formula, symmetry, method, result
TlAlCO, P63mc, MACE-MPA-0 (machine-learned potential), unit cell volume (Z = 2) 110.3 Å³
Ti5O9, C2/m, DFT (r2SCAN), cell volume 305.5 Å³; number of formula units Z 2
langasite-type Ca3Ga3TaSi2O14, -, r²SCANh, volume of the conventional unit cell (Z = 1) 281.8 Å³
CsSrRu2Rh2Ge2As2, P-4m2, DFT (r2SCAN), volume of the conventional unit cell (10 atoms) 218.3 Å³
CuSc3As2Te2, P-4m2, DFT (PBEsol), volume of the unit cell (8 atoms) 227.1 Å³
Sn2Sb2Te4S, P-3m1, hybrid DFT (HSE06), cell volume V 284.3 Å³; number of atoms in the cell 9
Nb6FeCu, I4/mmm, DFT (r2SCAN), cell volume V (Z = 2) 264.5 Å³; volume per atom 16.53 Å³
ordered In0.5Ga0.5, C2/m, PET-OMat-S (machine-learned potential), unit cell volume (4 atoms) 94.44 Å³; volume per atom 23.61 Å³
Al4Ti3SnTa2Nb2O24, Pm, DFT (r2SCAN), unit-cell volume 376.6 Å³; number of atoms in the cell 36
TiWC, P3m1, PET-OMat-S (machine-learned potential), unit cell volume 37.99 Å³; number of formula units Z 1
LaB2C2, P4/mbm, DFT (r2SCAN), cell volume V (Z = 2) 116.0 Å³
Po3Br, P-1, r²SCAN+rVV10, cell volume V (8 atoms) 292.0 Å³